Computed values

Task: estimate the PET-MAD-S 1.6 (machine-learned potential) result for Rb$_{4}$ClBr$_{3}$ (Pm$\bar{3}$m).
Answer: formation energy -2.1 eV per atom